DFT results

* amorphous Nb2O5, H on O's site, mean over sites: DFT-HSE06 (remark: this method failed its lab check; a learned potential made the glass; only 3 of 6 sites gave a value) effective correlation energy U_eff at q = 0 0.11 eV
* a-O-Hf-Si (16.7 at.% Hf and 16.7 at.% Si, balance O), ruthenium at an interstitial site, average over sites: DFT-HSE06 (remark: this method failed its lab check; a learned potential made the glass) effective correlation energy U_eff at q = +2 1.38 eV, effective correlation energy U_eff at q = +1 0.69 eV
* a-O-Zr (33.3 at.% Zr, balance O), aluminum at an interstitial site, average over sites: DFT-HSE06 (remark: this method failed its lab check; a learned potential made the glass; only 3 of 6 sites gave a value) effective correlation energy U_eff at q = +2 -0.56 eV
* amorphous WO3, Re on W's site, mean over sites: DFT-HSE06 (remark: this method failed its lab check; a learned potential made the glass) effective correlation energy U_eff at q = 0 0.72 eV
* amorphous TiO2, interstitial Ti, mean over sites: DFT-HSE06 (remark: this method failed its lab check; a learned potential made the glass; only 3 of 6 sites gave a value) effective correlation energy U_eff at q = +3 0.85 eV
* amorphous ZrSiO4, C on O's site, mean over sites: DFT-HSE06 (remark: this method failed its lab check; a learned potential made the glass) effective correlation energy U_eff at q = +1 0.25 eV, effective correlation energy U_eff at q = 0 0.48 eV, effective correlation energy U_eff at q = -1 0.06 eV
* a-O-La-Si (18.2 at.% La and 18.2 at.% Si, balance O), cerium-for-lanthanum substitution, average over sites: DFT-HSE06 (remark: this method failed its lab check; a learned potential made the glass; only 1 of 6 sites gave a value) effective correlation energy U_eff at q = 0 4.17 eV